Computed values

- Sr7Ag24AuF48 [Cmm2]: DFT-r2SCAN unit-cell volume (160 atoms) 2704 Å³